DFT results

At the PET-MAD-S 1.6 (machine-learned potential) level, LaAlGa2 [P-3m1] shows a unit cell volume of 183.8 Å³ and a number of atoms in the cell of 8.